Calculated properties

* Ga3Al4P6Bi in R3m: BEEF-vdW density of states within about 0.4 eV of the Fermi level 0.102 states/eV per atom
* Ca5Ag in C2/m, monoclinic: HSE06 density of states within about 0.4 eV of the Fermi level 0.829 states/eV per atom
* MgLaRhGe2 in I-4m2, tetragonal: HSE06 density of states within about 0.4 eV of the Fermi level 0.358 states/eV per atom
* Ag12In6Sn in R-3, neutral In-on-Ag antisite (10-fold site), 38-atom cell: PBEsol density of states within about 0.4 eV of the Fermi level 0.288 states/eV per atom
* FeAl6 in Cmcm, Mn substituting for Fe, 1 in 4: MS-B86bl density of states within about 0.4 eV of the Fermi level 0.311 states/eV per atom
* Fe3Ni5 in R3m, rhombohedral: MS1 density of states within about 0.4 eV of the Fermi level 0.792 states/eV per atom, spin polarisation near the Fermi level -58.13 %, largest spin moment on one atom 2.684 μB
* Mg4NbS5 in I4/m, tetragonal: SG4 density of states within about 0.4 eV of the Fermi level 0.448 states/eV per atom
* Hf2TiTe6, neutral hafnium vacancy (V_{Hf}) in a sheet, simulation box of 27 atoms: r2SCAN+SOC (remark: doubtful) density of states within about 0.4 eV of the Fermi level 0.402 states/eV per atom
* Ag2InSnSb2 in Cm: r²SCAN (remark: doubtful: the k-mesh, or the interpolation on it, may be too coarse) density of states within about 0.4 eV of the Fermi level 0.396 states/eV per atom, highest zone-centre vibration of the computed cell 144.3 cm⁻¹
* TaMn4Ru in F-43m, cubic, substitutional nickel impurity at the ruthenium site (Ni_{Ru}), substituted fraction x = 1/4: PBEsol (remark: doubtful: the average over energy may be far from the value at the Fermi level itself, and can even change the other way) density of states within about 0.4 eV of the Fermi level 1.242 states/eV per atom
* VAu5 in P2/m, monoclinic: HSE06 density of states within about 0.4 eV of the Fermi level 0.278 states/eV per atom, spin polarisation near the Fermi level -8.78 %, largest spin moment on one atom 2.625 μB
* Mg5Ag6Pb in Immm: r²SCAN density of states within about 0.4 eV of the Fermi level 0.253 states/eV per atom, shear modulus (Hill average) 24.00 GPa, Young's modulus (Hill average) 64.31 GPa, Poisson's ratio (Hill average) 0.340, longitudinal speed of sound in a polycrystal 3.721 km/s, transverse speed of sound in a polycrystal 1.832 km/s